rev-vdW-DF2 gives NbMoS₂Se₂ (space group P3m1, No. 156) a conventional cell volume of 119.6 Å³, a number of atoms in the cell of 6 and a volume per atom of 19.94 Å³. vdW-DF3-opt2 predicts that L12 Fe3Pt (space group Pm-3m) has a conventional cell volume of 50.84 Å³, a number of formula units Z of 1 and a volume per atom of 12.71 Å³. PBEsol predicts that Rh₂CuAl (space group P4mm, No. 99) has a conventional cell volume of 51.77 Å³ and a number of formula units Z of 1. PBEsol gives AgCu₅ (space group P4/mmm, No. 123) a conventional cell volume (Z = 1) of 73.61 Å³.